Calculated properties

Au1 Sb1 Se3 Sr1 in No. 11 | r2SCAN+rVV10 | mean Bader charge (Sr) 1.49 e | mean Bader charge (Au) -0.04 e | mean Bader charge (Sb) 1.02 e | mean Bader charge (Se) -0.83 e
Ge1 Ru5 Sc6 in No. 71, point defect Ge(Ru)⁰ (site 3 of 3), 24-atom cell, from the pure elements | DFT-r2SCAN | defect formation energy -0.77 eV
RbNH2SO3 in Pbca | DFT-r2SCAN | mean phonon frequency (Rb) 77 cm-1 | mean phonon frequency (N) 609 cm-1 | mean phonon frequency (H) 1735 cm-1 | mean phonon frequency (S) 658 cm-1 | mean phonon frequency (O) 482 cm-1
Mn1 Nb2 Pd1 in No. 123 | r2SCAN+SOC | orbital moments (spins along c, Nb) 0.003 μB | orbital moments (spins along a, Nb) 0.000 μB
film of Pt(001) on AlN(11−20) (wurtzite structure) | r2SCAN+rVV10 | spacing 2.05 Å
Cs1 I3 K1 Li1 in No. 63 | r2SCAN+rVV10 | energy above hull 16 meV/atom | cohesive energy 2.88 eV/atom | density 3.65 g/cm³ | formation energy with spin-orbit coupling -1.591 eV/atom
HfTi2Pd4Sb4 in I-42m, at 600 K | DFT-r2SCAN | frequency below which heat is carried (50%) 40 cm-1 | frequency below which heat is carried (90%) 84 cm-1
Ga5 Ru1 Sc1 in No. 123 | DFT-r2SCAN | computed band gap 0.00 eV
Cu2 Ni1 Sc8 in No. 12 | DFT-r2SCAN | field gradient Vzz (Ni) 1.86 ×10²¹ V/m² | field gradient's asymmetry (Ni) 0.96 | quadrupole coupling size (Ni) 7.28 MHz | highest NQR line (Ni) 4.16 MHz | field gradient Vzz (Cu) -4.07 ×10²¹ V/m² | field gradient's asymmetry (Cu) 0.50
Ir1 Mo1 O6 Ru1 in No. 164, at 4 GPa | DFT-HSE06 | computed band gap 0.00 eV
NaNdTiO4 in P4/nmm, Nb on Ti's site | r2SCAN with HSE06 band edges (remark: The perfect crystal gains by a distortion that a defect or a carrier set off in another calculation, so it is probably unstable at 0 K, and these numbers are for the undistorted form) | unpaired electrons (charge +1) 0.00 | unpaired electrons (charge 0) 1
Ir1 Ni2 Pd1 in No. 123 | DFT-r2SCAN | interband ε2 (3 eV) 11 | interband ε2 (5 eV) 4.4
4H-SiC in P63mc, P on Si's site next to interstitial N | DFT-HSE06 | transition level above valence band (+2/+1) 0.21 eV | transition level below conduction band (+2/+1) 2.93 eV | transition level above valence band (+1/0) 1.52 eV | transition level below conduction band (+1/0) 1.62 eV
Ba1 O1 Sb2 Sc2 in No. 123 | r2SCAN+rVV10 | resistivity times mean free path along worst axis 89.6 ×10⁻¹⁶ Ω m²
SrCaSn2O6 in Pmn21, holes | r2SCAN+SOC | highest power factor over relaxation time (300 K) 14 ×10¹⁰ W/(m K² s) | highest power factor over relaxation time (600 K) 20 ×10¹⁰ W/(m K² s) | highest power factor over relaxation time (900 K) 21 ×10¹⁰ W/(m K² s)
Cu2 Mg1 O8 V2 in No. 14 | DFT-r2SCAN | elastic constant (C46) 1.3 GPa
Ba1 Pd1 Sr2 in No. 63 | r2SCAN+SOC | volume 41.9 Å³ per atom
Ga1 Hf1 Pt1 Ru1 in No. 119 | DFT-r2SCAN | plasma frequency 5.19 eV | rms Fermi velocity 8.52 ×10⁵ m/s | resistivity times mean free path 15.7 ×10⁻¹⁶ Ω m² | lowest plasma frequency 2.06 eV | highest plasma frequency 8.51 eV | resistivity times mean free path along best axis 5.91 ×10⁻¹⁶ Ω m²
C4H8O2 in No. 2 | r2SCAN+rVV10 | mean electron mass 8.80 electron masses
Ge2 Hf2 Si1 Ti1 Zr3 in No. 38 | DFT-r2SCAN | mean distance from Hf to its 12 nearest neighbours 3.014 Å
Cu2 Ni1 Sn2 in No. 187, on the lattice of PdCu2Sn2 | DFT-HSE06 | lowest optical phonon at the zone centre (negative if imaginary) 66.76 cm⁻¹
Bi1 O3 Ra1 in No. 12 | DFT-r2SCAN | mean Bader charge (Ra) 1.63 e | mean Bader charge (Bi) 2.25 e | mean Bader charge (O) -1.29 e
CrHPO3·2H2O in No. 19 | r2SCAN+U and HSE06 (remark: signs depend on the cell's orientation) | piezoelectric strain coefficient (d14) 0.4 pC/N | piezoelectric strain coefficient (d25) 0.0 pC/N | piezoelectric strain coefficient (d36) -9.0 pC/N
As3 Be4 Rb1 in No. 123, point defect Be(i)⁰, 64-atom cell | DFT-PBEsol | computed widest gap near the Fermi level 0.450 eV | computed gap between filled and empty levels 0.000 eV